1. GaV3O6F2 [Pmm2, no. 25]: r²SCAN+U unit cell volume 123.0 Å³, number of atoms in the cell 12
2. Li2TaNbS6 [R3]: GGA-PBE unit cell volume (hexagonal axes) 584.5 Å³, number of formula units Z 3
3. In3Mo15S19 [P2_1/m, no. 11]: r²SCAN unit cell volume 1487 Å³, number of atoms in the cell 74
4. CsSiI3 [Pm-3m]: r²SCAN+rVV10 unit cell volume (Z = 1) 193.2 Å³
5. AuIn8Sn2 [C2/m, no. 12]: r²SCAN unit cell volume 582.8 Å³, number of formula units Z 2, volume per atom 26.49 Å³
6. MnZn3Te4 [P-42m, no. 111]: HSE unit cell volume (8 atoms) 239.3 Å³, volume per atom 29.91 Å³
7. Ti2NH [I4_1/amd, no. 141]: r²SCAN unit cell volume 150.4 Å³, number of formula units Z 4
8. Mg5Rh4Pd [P4/mmm, no. 123]: r²SCAN unit cell volume (10 atoms) 149.2 Å³
9. RbVOCl4 [C2]: r²SCAN+rVV10 unit cell volume (14 atoms) 335.6 Å³
10. In2O3 (indium oxide) [Pnma, no. 62]: GGA-PBE unit cell volume 255.6 Å³, number of formula units Z 4
11. OsO4 (osmium tetroxide) [C2/c, no. 15]: PET-OMAD-S+D3(BJ) (machine-learned potential) unit cell volume (20 atoms) 308.3 Å³
12. In5Os(BO3)6 [P-3, no. 147]: r²SCAN unit cell volume (Z = 1) 309.3 Å³, volume per atom 10.31 Å³
13. Ta4V2N3 [C2/m, no. 12]: PET-OMat-S (machine-learned potential) unit cell volume 226.4 Å³, number of atoms in the cell 18
14. Ce2Mn2Zn15 [R-3m, no. 166]: r²SCAN unit cell volume (hexagonal axes) 922.8 Å³, number of atoms in the cell 57
15. SiGeO4 [Cmmm, no. 65]: GGA-PBE unit cell volume 107.1 Å³, number of formula units Z 2
16. Sr5CdO6 [C2/m, no. 12]: r²SCAN+D3(BJ)-ATM unit cell volume 390.4 Å³, number of atoms in the cell 24
17. Ti6CN5 [P-3m1, no. 164]: mBEEF unit cell volume (Z = 1) 114.5 Å³
18. CdPSe3 [R-3, no. 148]: r²SCAN+D3(BJ) unit cell volume (hexagonal axes) 742.4 Å³, number of formula units Z 6
19. C8H8Br4 [P21/c]: rVV10 unit cell volume 518.9 Å³, number of formula units Z 2
20. argutite (germanium dioxide): r²SCANh unit cell volume (6 atoms) 55.14 Å³
21. Pb2CGe [P-4m2, no. 115]: revPBE unit cell volume (Z = 1) 106.5 Å³
22. Na [Im-3m]: MACE-MPA-0 (machine-learned potential) unit cell volume 73.23 Å³, number of atoms in the cell 2
23. Zr3ScAg4Ga4 [C2/m, no. 12]: HISS unit cell volume (Z = 2) 441.7 Å³
24. TaNbC2 [R-3m, no. 166]: r²SCAN unit cell volume (hexagonal axes) 134.2 Å³, number of formula units Z 3
25. BaWSe3 [Pm-3m, no. 221]: r²SCAN unit cell volume 127.3 Å³, number of atoms in the cell 5
26. ScYO3 [P21/m]: HSE unit cell volume 142.0 Å³, number of atoms in the cell 10
27. LuCuP2Se6 [P-31c, no. 163]: PET-OMAD-S+D3(BJ) (machine-learned potential) unit cell volume (20 atoms) 425.4 Å³
28. Ba6SnO8 [Fm-3m, no. 225]: r²SCAN unit cell volume (60 atoms) 1252 Å³
29. NbGe2 (niobium digermanide) [I4/mmm, no. 139]: LDA unit cell volume 93.59 Å³, number of formula units Z 2
30. Li3La2NpSe6 [C2/m]: r²SCAN+rVV10 unit cell volume 603.8 Å³, number of atoms in the cell 24
31. La2Ag [I4/mmm, no. 139]: GGA-PBE unit cell volume 185.8 Å³, number of atoms in the cell 6
32. PtNi3Cu2 [P-3m1]: r²SCAN+rVV10 unit cell volume 139.0 Å³, number of formula units Z 2